Simulation summary

MgF2 (Pbcn), Cl on F's site, in the growth that favours it most | r2SCAN with HSE06 band edges | charge-state +2 formation energy (E_F at the VB maximum) -1.38 eV | charge-state +1 formation energy (E_F at the VB maximum) -0.79 eV | charge-state 0 formation energy (E_F at the VB maximum) 1.27 eV
InSbSe (Cm, monoclinic), antimony vacancy (VSb), at (0.68, 0, 0.56), Wyckoff 2a | DD-RSH-CAM | (+/0) donor level above the valence band 0.29 eV | donor ionization energy (+/0) 1.48 eV | acceptor ionization energy (0/-) 1.10 eV | (0/-) acceptor level below the conduction band 0.67 eV
Zn4Se3S (R3m, rhombohedral) | r²SCAN | constant-volume specific heat capacity at 298 K 0.353 J g⁻¹ K⁻¹
BaCaCdSb2 (Cmc21), at 600 K | r2SCAN+rVV10 | frequency ω at which the normalized cumulative κ_L reaches 50% 35 cm⁻¹ | frequency ω at which the normalized cumulative κ_L reaches 90% 97 cm⁻¹
W2MoSe2S4 (P-6m2, hexagonal) | r2SCAN and r2SCAN+rVV10 | ε(0) 11.0
Ca2LaCuSe4 (calcium lanthanum copper selenide) (Cmcm, orthorhombic) | r2SCAN+rVV10 | elastic stiffness constant C44 24.8 GPa | elastic stiffness constant C55 30.7 GPa | elastic stiffness constant C66 46.5 GPa
GaAl3N4 (gallium aluminum nitride) (P-43m, cubic), silicon on the gallium site (SiGa) | r2SCAN with HSE06 band edges | (+/0) donor level above the valence band 4.53 eV | donor ionization energy (+/0) 0.10 eV
In2Te3Se2 (Cm) | r2SCAN+rVV10 | compression modulus 22 GPa